DFT results

Within DFT-PBEsol, MgHfAu$_{2}$ in Fm$\bar{3}$m (on the lattice of MgHfPd2) is found to have a N(E) within ~0.2 eV of E$_{F}$ of 0.451 states/eV per atom and an average Fermi velocity of 6.739 10⁵ m/s.

Within DFT (r2SCAN), Al$_{6}$Ge$_{5}$ in R$\bar{3}$c (at 600 K) is found to have a phonon frequency below which 50% of the heat is carried for a grain size of 100 nm of 50 cm^-1 and a phonon frequency below which 90% of the heat is carried for a grain size of 100 nm of 118 cm^-1.

O vacancy in KAgO in I4/mmm (in the growth that favours it most) was studied in r²SCAN with HSE06 band edges (remark: further charges may be stable), where its defect formation energy of the +1 charge state for E$_{F}$ at the valence band edge equals 0.74 eV and its defect formation energy of the 0 charge state for E$_{F}$ at the valence band edge equals 1.45 eV.

Within GAM, SrZn3Sb3 in R-3 (remark: doubtful) is found to have a N(E) within ~0.4 eV of E$_{F}$ of 0.393 states/eV per atom.

Li$_{3}$CuNi$_{2}$O$_{6}$ in C2/m was studied in r²SCAN+U, where its magnetization M equals 0.00 μB per atom.

MgBeSe$_{2}$ in Cm was studied in DFT (r2SCAN), where its max. thickness-shear k² equals 0.8 %, its maximum e$_{31}$,f equals 0.18 C m⁻² and its maximum thin-film energy harvesting figure of merit equals 0.45 GPa.

Within DFT (r2SCAN), Ti$_{5}$Al$_{2}$ in C2/m is found to have a worst-axis ρ$_{0λ}$ of 44.4 ×10⁻¹⁶ Ω m².

Within DFT (r2SCAN), Zr$_\text{i}$ migration in zinc-blende boron monoarsenide in F$\bar{4}$3m (q = 0) is found to have a migration barrier for 3D percolation of 2.27 eV.

Within DFT (r2SCAN), Ni$_{2}$Pd$_{5}$ (1 0 1) in I4/mmm (terminated by Pd over Ni) is found to have an atom-projected moment m of the Pd atoms closest to the surface of 0.32 Bohr magnetons and an atom-projected moment m of the Ni atoms closest to the surface of 1.10 Bohr magnetons.

NiCo$_{3}$Ge$_{3}$Si in R3 (-1.6% biaxial strain in the (10-10) plane) was studied in hybrid DFT (HSE06), where its calculated E$_{gap}$ equals 0.00 eV.

Within DFT (r2SCAN), Zr5Co3 in P63/mcm is found to have a Co-site V$_{zz}$ of 2.45 ×10²¹ V/m², an EFG asymmetry parameter η at the Co site of 0.40, an abs(C$_{Q}$) for Co of 24.9 MHz and a Co NQR frequency ν$_{NQR}$ (highest line) of 5.24 MHz.

Within DFT-PBEsol, IrRu$_{2}$ in Immm is found to have a calculated E$_{gap}$ of 0.00 eV.